DFT results

## Mg<sub>4</sub>Rh<sub>3</sub>Pt intermetallic (space group I4/mmm)
r2SCAN results
rhodium 4d density of states at the Fermi energy per eV per rhodium atom: 0.60
platinum 5d density of states at the Fermi energy per eV per platinum atom: 0.23

## Ca6Tl5Sn (space group Cmmm)
r2SCAN results
per-atom electron population of the occupied Tl(6s) states: 1.7
occupied Tl 6s band center relative to the Fermi level: -6.64 eV
per-atom electron population of the occupied Tl(6p) states: 2.6
occupied Tl 6p band center relative to the Fermi level: -1.56 eV
per-atom electron population of the occupied Sn(5s) states: 1.7
occupied Sn 5s band center relative to the Fermi level: -7.11 eV

## gadolinium gallium oxide (Gd<sub>3</sub>GaO<sub>6</sub>) (space group Cmc2<sub>1</sub>)
r2SCAN results
energy above the convex hull: 0.0 meV per atom
E<sub>coh</sub>: 6.54 eV atom⁻¹
mass per unit volume: 7.64 g/cm³

## LaHO (space group P4/nmm), CB electrons
HSE06 + spin-orbit coupling results
highest power factor normalised by the relaxation time at 300 K with a Seebeck coefficient of magnitude no less than 100 microvolts per K: 3.2 ×10¹⁰ W/(m K² s)
highest power factor normalised by the relaxation time at 600 K with a Seebeck coefficient of magnitude no less than 100 microvolts per K: 9.1 ×10¹⁰ W/(m K² s)

## Zr2AuGe2 (space group P4/mbm)
r2SCAN results
zirconium 4d density of states at the Fermi energy per eV per zirconium atom: 0.64
gold 5d density of states at the Fermi energy per eV per gold atom: 0.075
germanium 4s density of states at the Fermi energy per eV per germanium atom: 0.006
germanium 4p density of states at the Fermi energy per eV per germanium atom: 0.095

## glassy Ni<sub>64</sub>B<sub>25</sub>Cu<sub>11</sub>
r2SCAN results
remark: a learned potential made the glass
mass density ρ<sub>m</sub>: 8.261 g/cm³
mean coordination number: 11.753
average bond length d<sub>avg</sub>: 2.363 Å
energy of formation ΔE<sub>f</sub>: -0.086 eV atom⁻¹

## NiPd<sub>6</sub>Au intermetallic (space group P4/mmm)
r2SCAN results
elastic constant C<sub>11</sub>: 217 GPa
elastic constant C<sub>12</sub>: 162 GPa
elastic constant C<sub>13</sub>: 160 GPa
elastic constant C<sub>33</sub>: 213 GPa
elastic constant C<sub>44</sub>: 77.1 GPa
elastic constant C<sub>66</sub>: 70.7 GPa

## MgLaY (space group I4mm), +1.12% shear strain between [110] and [001]
PBEsol results
remark: without LO-TO splitting
ω<sub>max</sub>(Γ): 220 cm⁻¹

## potassium lead neptunium chloride (K<sub>2</sub>PbNpCl<sub>8</sub>) (space group P2/m)
r²SCAN+U results
μ_0M_s: 0.085 T

## barium manganese palladium antimonide (Ba<sub>2</sub>MnPd<sub>3</sub>Sb<sub>4</sub>) (space group P-4m2)
r²SCAN+rVV10 results
volume scaling exponent of the magnetic moment: 0.39
bulk modulus (K): 74.6 GPa

## sodium indium bromide (NaInBr<sub>4</sub>) (space group P2<sub>1</sub>2<sub>1</sub>2<sub>1</sub>)
r²SCAN+rVV10 and r²SCAN results
remark: signs depend on the cell's orientation
e14 coefficient: -0.06 C m⁻²
e25 coefficient: -0.02 C m⁻²
e36 coefficient: -0.16 C m⁻²

## YMg<sub>9</sub>Zn<sub>3</sub> intermetallic (space group C2/m)
r2SCAN results
V<sub>zz</sub> at the Y nucleus: -2.56 ×10²¹ V/m²
EFG asymmetry (Y): 0.31

## ScNbNi<sub>2</sub>Sn<sub>2</sub> intermetallic (space group R3m)
r2SCAN results
splitting of the top two valence bands: 0.00 eV

## CoAl<sub>3</sub> intermetallic (space group Pnma)
r2SCAN results
interband ε<sub>2</sub> at 0.5 eV: 29
interband ε<sub>2</sub> at 0.75 eV: 26
interband ε<sub>2</sub> at 1 eV: 23
interband ε<sub>2</sub> at 1.25 eV: 26
interband ε<sub>2</sub> at 1.5 eV: 23
interband ε<sub>2</sub> at 2 eV: 18

## Ta6V2Pd (space group Immm), +0.5% uniaxial strain along [010]
SevenNet-0 (machine-learned potential) results
remark: doubtful: it relaxed to a cell whose proportions differ from the given one's by over 8%
E<sub>strain</sub>: 0.084 meV per atom
σ<sub>uniaxial</sub> (tensile > 0): 0.327 GPa

## Sc8RuCu2 (space group C2/m)
PBEsol results
lowest optical phonon frequency at Γ (imaginary shown as negative): 71.20 cm⁻¹

## Ba2AcMoO6 (space group P21/c)
r²SCAN+U results
theoretical E<sub>g</sub> (direct): 1.05 eV
theoretical E<sub>gap</sub> with SO coupling: 0.94 eV

## Pd<sub>2</sub>In<sub>3</sub> intermetallic (space group P-3m1), biaxial ε<sub>∥</sub> = -0.8%, (0001) plane
PET-OMat-S (machine-learned potential) results
volume: 20.6 Å^3/atom

## Y<sub>6</sub>SeO<sub>12</sub> (space group R-3)
HSE06 results
theoretical E<sub>g</sub> (direct): 4.06 eV
theoretical E<sub>gap</sub> with SO coupling: 3.92 eV

## rubidium thallium neptunium selenide (Rb<sub>3</sub>TlNp<sub>2</sub>Se<sub>6</sub>) (space group C2/m)
r²SCAN+rVV10 results
avg. Bader vol. (Rb): 29.0 Å³
avg. Bader vol. (Tl): 31.5 Å³
avg. Bader vol. (Np): 21.0 Å³
avg. Bader vol. (Se): 37.8 Å³

## YCuZn<sub>2</sub> intermetallic (space group Cmcm)
r2SCAN results
per-atom electron population of the occupied Y(4d) states: 2.7
occupied Y 4d band center relative to the Fermi level: -2.30 eV
per-atom electron population of the occupied Cu(3d) states: 9.7
occupied Cu 3d band center relative to the Fermi level: -3.42 eV
per-atom electron population of the occupied Zn(3d) states: 10
occupied Zn 3d band center relative to the Fermi level: -7.38 eV

## Sc<sub>2</sub>AgAl<sub>8</sub> intermetallic (space group P4/mmm)
r2SCAN results
unscreened intraband plasma energy: 4.52 eV
minimum unscreened plasma energy over polarizations: 3.21 eV
lowest plasmon energy: 15.21 eV
opaque-surface solar absorptance α<sub>sol</sub>: 39 %
VLT (10 nm film): 13 %
width of the photon-energy range with hyperbolic dispersion: 0.00 eV

## AlSb<sub>0.75</sub>As<sub>0.25</sub>/In<sub>0.3125</sub>Al<sub>0.6875</sub>As<sub>0.1875</sub>Sb<sub>0.8125</sub> interface, strained to GaSb (110)
HSE06 + spin-orbit coupling results
CBO (In0.3125Al0.6875As0.1875Sb0.8125 relative to AlSb0.75As0.25): 0.038 eV
VBO (AlSb0.75As0.25 relative to In0.3125Al0.6875As0.1875Sb0.8125): -0.227 eV
theoretical band gap of AlSb0.75As0.25: 1.462 eV
theoretical band gap of In<sub>0.3125</sub>Al<sub>0.6875</sub>As<sub>0.1875</sub>Sb<sub>0.8125</sub>: 1.273 eV

## cadmium zinc sulfide (CdZn<sub>3</sub>S<sub>4</sub>) (space group P-43m), Cr<sub>Zn</sub>
r²SCAN with HSE06 band edges results
remark: further charges may be stable
spectral width of the emission at T = 300 K (e⁻ capture, initial q = +1): 0.36 eV

## barium hafnium oxide (Ba<sub>3</sub>Hf<sub>2</sub>O<sub>7</sub>) (space group I4/mmm), Hf<sub>i</sub>, at the chemical potential limit most favorable to the defect
r²SCAN with HSE06 band edges results
defect formation energy ΔH<sub>D</sub>,q (q = +4, E<sub>F</sub> = E<sub>V</sub>): -9.06 eV

## Hf5GaSb3 (space group P63/mcm)
r2SCAN results
phonon free energy at 50 K: 24 meV per atom
phonon free energy at 100 K: 19 meV per atom
phonon free energy at 200 K: -4 meV per atom
phonon free energy at 298 K: -38 meV per atom
phonon free energy at 600 K: -188 meV per atom
phonon free energy at 1000 K: -446 meV per atom

## Li<sub>2</sub>PdPb<sub>2</sub> intermetallic (space group Fddd)
r2SCAN results
volume: 21.5 Å^3/atom

## Si<sub>0.5</sub>Ge<sub>0.5</sub>/Si(001) heterojunction with S on an interfacial Ge or Si site, areal density 1.69 × 10¹⁴ cm⁻²
HSE06 results
remark: the alloy is an ordered stand-in
interfacial segregation energy (Si bulk reference): -0.04 eV
E<sub>seg</sub> (relative to bulk Si<sub>0.5</sub>Ge<sub>0.5</sub>): -0.04 eV
dopant energy difference (Si<sub>0.5</sub>Ge<sub>0.5</sub> interior minus Si interior): 0.00 eV

## amorphous Mo62B38
r2SCAN results
remark: a learned potential made the glass; this method failed its lab check
κ<sub>tot</sub>(300 K): 5.62 W/m-K
κ<sub>el</sub>(300 K): 4.94 W/m-K
vibrational thermal conductivity at 300 K: 0.68 W/m-K

## Pb4Sn11VTe16 (space group Cm)
r²SCAN+rVV10 results
remark: the magnetic order is undecided
site magnetic moment (max.): 2.71 μ_B
μ_0M_s: 0.03 T
modulus of the electron spin polarization P(E<sub>F</sub>): 48 %
energy advantage of parallel spin alignment over the best alternative arrangement: 0.0 meV per magnetic atom

## Be<sub>2</sub>Si<sub>2</sub>PBi<sub>3</sub> (space group C2)
rVV10 results
hole conductivity effective mass (directional harmonic mean): 0.147 m0

## BaCa5Te6 (space group C2/m)
r²SCAN and r²SCAN+rVV10 results
highest infrared-active longitudinal optical mode frequency: 225 cm⁻¹